Computed values

Within r2SCAN meta-GGA, Ge2 La1 Mg1 (Pnma, orthorhombic) is found to have an electron occupation of the 5d subshell per lanthanum atom of 2.3, a normalized first moment of the occupied La 5d projected density of states about EF of -2.52 eV, an electron occupation of the 4f subshell per lanthanum atom of 0.2, a normalized first moment of the occupied La 4f projected density of states about EF of -1.70 eV, an electron occupation of the 4s subshell per germanium atom of 1.4 and a normalized first moment of the occupied Ge 4s projected density of states about EF of -9.00 eV.

Within r2SCAN meta-GGA, Ag1 Ca2 Cu4 Ga3 (P-4m2, tetragonal) is found to have an electron occupation of the 4p subshell per gallium atom of 2.9 and a normalized first moment of the occupied Ga 4p projected density of states about EF of -2.54 eV.

Within r2SCAN+U, Li2NiO3 (C2/m) is found to have an electron occupation of the 3d subshell per nickel atom of 7.9, a VBM-referenced center of mass of the occupied Ni 3d partial DOS of -3.60 eV, an electron occupation of the 2p subshell per oxygen atom of 5.0 and a VBM-referenced center of mass of the occupied O 2p partial DOS of -2.46 eV.

Br2 O3 Sb2 Sn1 (P21/m, monoclinic) was studied in r2SCAN+rVV10, where its electron occupation of the 5p subshell per antimony atom equals 1.6, its VBM-referenced center of mass of the occupied Sb 5p partial DOS equals -3.80 eV, its electron occupation of the 2p subshell per oxygen atom equals 5.0, its VBM-referenced center of mass of the occupied O 2p partial DOS equals -3.74 eV, its electron occupation of the 4p subshell per bromine atom equals 5.4 and its VBM-referenced center of mass of the occupied Br 4p partial DOS equals -1.75 eV.

Ga1 Ru4 Sc5 (P4/mmm, tetragonal) was studied in r2SCAN meta-GGA, where its electron occupation of the 4p subshell per gallium atom equals 2.4 and its normalized first moment of the occupied Ga 4p projected density of states about EF equals -2.27 eV.

Within r2SCAN meta-GGA, Mn1 Nb1 Si2 Y2 (P-4m2, tetragonal) is found to have an electron occupation of the 4d subshell per yttrium atom of 2.1, a normalized first moment of the occupied Y 4d projected density of states about EF of -1.94 eV, an electron occupation of the 4d subshell per niobium atom of 4.4, a normalized first moment of the occupied Nb 4d projected density of states about EF of -2.12 eV, an electron occupation of the 3d subshell per manganese atom of 5.6 and a normalized first moment of the occupied Mn 3d projected density of states about EF of -2.62 eV.

Zr5In3Ga (P63/mcm) was studied in r2SCAN meta-GGA, where its electron occupation of the 4d subshell per zirconium atom equals 3.0, its normalized first moment of the occupied Zr 4d projected density of states about EF equals -1.40 eV, its electron occupation of the 5s subshell per indium atom equals 1.1, its normalized first moment of the occupied In 5s projected density of states about EF equals -5.68 eV, its electron occupation of the 5p subshell per indium atom equals 2.4 and its normalized first moment of the occupied In 5p projected density of states about EF equals -1.85 eV.

Ga1 Nb2 Rh5 (Pbam, orthorhombic) was studied in r2SCAN meta-GGA, where its electron occupation of the 4p subshell per gallium atom equals 2.3 and its normalized first moment of the occupied Ga 4p projected density of states about EF equals -4.02 eV.

Within r2SCAN+rVV10, C4H14Ga2N2Se5 (C2/c, monoclinic) is found to have an electron occupation of the 4p subshell per gallium atom of 1.4, a VBM-referenced center of mass of the occupied Ga 4p partial DOS of -3.64 eV, an electron occupation of the 2p subshell per carbon atom of 2.9, a VBM-referenced center of mass of the occupied C 2p partial DOS of -5.88 eV, an electron occupation of the 4p subshell per selenium atom of 4.5 and a VBM-referenced center of mass of the occupied Se 4p partial DOS of -1.84 eV.

Within r2SCAN meta-GGA, Ce2 La1 Pd2 Rh2 Si4 (Immm, orthorhombic) is found to have an electron occupation of the 4f subshell per cerium atom of 1.1, a normalized first moment of the occupied Ce 4f projected density of states about EF of -0.40 eV, an electron occupation of the 4d subshell per rhodium atom of 8.3, a normalized first moment of the occupied Rh 4d projected density of states about EF of -3.33 eV, an electron occupation of the 4d subshell per palladium atom of 9.2 and a normalized first moment of the occupied Pd 4d projected density of states about EF of -3.71 eV.

Within r2SCAN+rVV10, C17H14O7 (P-1, triclinic) is found to have an electron occupation of the 2p subshell per carbon atom of 2.5, a VBM-referenced center of mass of the occupied C 2p partial DOS of -5.80 eV, an electron occupation of the 1s subshell per hydrogen atom of 0.6, a VBM-referenced center of mass of the occupied H 1s partial DOS of -6.43 eV, an electron occupation of the 2p subshell per oxygen atom of 4.3 and a VBM-referenced center of mass of the occupied O 2p partial DOS of -5.34 eV.

La8RuAu2 (C2/m) was studied in r2SCAN meta-GGA, where its electron occupation of the 5d subshell per lanthanum atom equals 2.3, its normalized first moment of the occupied La 5d projected density of states about EF equals -1.28 eV, its electron occupation of the 4f subshell per lanthanum atom equals 0.1, its normalized first moment of the occupied La 4f projected density of states about EF equals -1.29 eV, its electron occupation of the 4d subshell per ruthenium atom equals 7.3 and its normalized first moment of the occupied Ru 4d projected density of states about EF equals -2.16 eV.